DFT results

Formula & Symmetry & Theory & Unit cell volume [Å³] & Number of atoms in the cell \\
\hline
ZrCu5 & F-43m & LDA & 301.9 & 24 \\